Ca4MgNi3Si8O24 (space group C2) | r²SCAN+U | average QTAIM charge of Ca 1.64 e | average QTAIM charge of Mg 1.77 e | average QTAIM charge of Ni 1.40 e | average QTAIM charge of Si 3.32 e | average QTAIM charge of O -1.63 e
Ca3LaPt2 (space group Pmc2_1) | DFT (r2SCAN) | average QTAIM charge of Ca 1.26 e | average QTAIM charge of La 1.27 e | average QTAIM charge of Pt -2.52 e
ScSnNbO6 (space group P4_2nm) | DFT (r2SCAN) | average QTAIM charge of Sc 2.15 e | average QTAIM charge of Sn 2.62 e | average QTAIM charge of Nb 2.93 e | average QTAIM charge of O -1.28 e
Ta6NbGa (space group Pm-3) | DFT (r2SCAN) | average QTAIM charge of Ta 0.14 e | average QTAIM charge of Nb 0.04 e | average QTAIM charge of Ga -0.91 e
Ca6Ag2Al (space group Immm) | DFT (r2SCAN) | average QTAIM charge of Ca 1.19 e | average QTAIM charge of Ag -2.28 e | average QTAIM charge of Al -2.60 e
YAgSnS3 (space group Pnma) | DFT (r2SCAN) | average QTAIM charge of Ag 0.41 e | average QTAIM charge of Y 2.02 e | average QTAIM charge of Sn 1.06 e | average QTAIM charge of S -1.16 e
Sc2In (space group P6_3/mmc) | DFT (r2SCAN) | average QTAIM charge of Sc 1.23 e | average QTAIM charge of In -2.46 e
TaVWMo (space group F-43m) | DFT (r2SCAN) | average QTAIM charge of Ta 0.36 e | average QTAIM charge of V 0.66 e | average QTAIM charge of W -0.74 e | average QTAIM charge of Mo -0.27 e
Ti2MoRu (space group P4/mmm) | DFT (r2SCAN) | average QTAIM charge of Ti 1.24 e | average QTAIM charge of Mo -0.87 e | average QTAIM charge of Ru -1.61 e
Pd3Au2Sn8 (space group Cmmm) | DFT (r2SCAN) | average QTAIM charge of Pd -0.63 e | average QTAIM charge of Au -0.85 e | average QTAIM charge of Sn 0.45 e
(NH4)2HPO4 (space group P21/c) | r²SCAN+rVV10 | average QTAIM charge of N -1.24 e | average QTAIM charge of H 0.53 e | average QTAIM charge of P 3.86 e | average QTAIM charge of O -1.53 e
Ba2Sb2Te (space group I4/mmm) | r²SCAN+rVV10 | average QTAIM charge of Ba 1.30 e | average QTAIM charge of Sb -0.61 e | average QTAIM charge of Te -1.40 e
ZnRh2Te4 (space group Fd-3m) | r²SCAN+rVV10 | average QTAIM charge of Zn 0.53 e | average QTAIM charge of Rh -0.08 e | average QTAIM charge of Te -0.09 e
Y2Rh5Zn2In (space group P4/mbm) | DFT (r2SCAN) | average QTAIM charge of Y 1.74 e | average QTAIM charge of Rh -0.82 e | average QTAIM charge of Zn 0.07 e | average QTAIM charge of In 0.48 e
Y2Cu3 (space group Cmcm) | DFT (r2SCAN) | average QTAIM charge of Y 1.59 e | average QTAIM charge of Cu -1.06 e
Cs3Cu3P2 (space group R-3m) | r²SCAN+rVV10 | average QTAIM charge of Cs 0.71 e | average QTAIM charge of Cu 0.01 e | average QTAIM charge of P -1.07 e
Hf3N (space group R-3c) | DFT (r2SCAN) | average QTAIM charge of Hf 0.67 e | average QTAIM charge of N -2.02 e
Pt3CuSi5 (space group C2/c) | DFT (r2SCAN) | average QTAIM charge of Pt -1.84 e | average QTAIM charge of Cu 0.30 e | average QTAIM charge of Si 1.04 e
ZrP2O7 (zirconium(IV) pyrophosphate) (space group Pa-3) | DFT (r2SCAN) | average QTAIM charge of Zr 2.86 e | average QTAIM charge of P 3.94 e | average QTAIM charge of O -1.53 e
Pd3In2Bi2 (space group R-3m) | r²SCAN+rVV10 | average QTAIM charge of Pd -0.58 e | average QTAIM charge of In 0.63 e | average QTAIM charge of Bi 0.24 e
Ba4Ag2N (space group P2_1/m) | DFT (r2SCAN) | average QTAIM charge of Ba 1.11 e | average QTAIM charge of Ag -1.31 e | average QTAIM charge of N -1.81 e
Au4AtCl3 (space group Cmm2) | r²SCAN+rVV10 | average QTAIM charge of Au 0.23 e | average QTAIM charge of At 0.13 e | average QTAIM charge of Cl -0.35 e
HgSiPH (space group P3m1) | r²SCAN+rVV10 | average QTAIM charge of Hg 0.01 e | average QTAIM charge of Si 2.29 e | average QTAIM charge of P -1.64 e | average QTAIM charge of H -0.66 e
NaPH (space group P1) | DFT (r2SCAN) | average QTAIM charge of Na 0.85 e | average QTAIM charge of P -0.26 e | average QTAIM charge of H -0.59 e
BaLaIr (space group P-3m1) | r²SCAN+rVV10 | average QTAIM charge of Ba 0.85 e | average QTAIM charge of La 1.20 e | average QTAIM charge of Ir -2.04 e
NbOTe4Cl4 (space group P-1) | r²SCAN+rVV10 | average QTAIM charge of Nb 2.60 e | average QTAIM charge of O -1.05 e | average QTAIM charge of Te 0.22 e | average QTAIM charge of Cl -0.60 e
Tl2HgSnS4 (space group I-42m) | r²SCAN+rVV10 | average QTAIM charge of Tl 0.63 e | average QTAIM charge of Hg 0.57 e | average QTAIM charge of Sn 1.58 e | average QTAIM charge of S -0.85 e
Na5Bi(P2O7)2 (space group P-1) | DFT (r2SCAN) | average QTAIM charge of Na 0.90 e | average QTAIM charge of Bi 2.11 e | average QTAIM charge of P 3.86 e | average QTAIM charge of O -1.57 e
Zr5Si3S (space group P6_3/mcm) | DFT (r2SCAN) | average QTAIM charge of Zr 1.35 e | average QTAIM charge of Si -1.77 e | average QTAIM charge of S -1.41 e
Y2MnCo2 (space group Immm) | DFT (r2SCAN) | average QTAIM charge of Y 1.48 e | average QTAIM charge of Mn -0.27 e | average QTAIM charge of Co -1.34 e
CaCu5-type GdCo5 | DFT (r2SCAN) | average QTAIM charge of Gd 1.47 e | average QTAIM charge of Co -0.29 e
PbInNpBr6 (space group P-31c) | r²SCAN+U | average QTAIM charge of Pb 1.22 e | average QTAIM charge of In 0.79 e | average QTAIM charge of Np 2.00 e | average QTAIM charge of Br -0.67 e